Formula	Symmetry	System	Functional	Average surface stress (f_xx + f_yy)/2 (positive in tension) [N/m]
orthorhombic TmNiGa₄ (0 1 0)	No. 63	terminated by half a plane of Ga, with Ga beneath	r2SCAN meta-GGA	1.5
tetragonal Zr₂Ir (1 1 0)	No. 140	terminated by half a plane of Zr, with Zr beneath	r2SCAN meta-GGA	1.5